Cs$_3$NbCl$_8$ (P6$_3$mc, hexagonal) by a photovoltaic cell's simulation (drift-diffusion, with HSE06's gap and AMSET on r²SCAN's bands) → cell efficiency under the lamp 10.2 %, fill factor under the lamp 70 %, short-circuit current per watt under the lamp 187 mA/W, open-circuit voltage under the lamp 0.78 V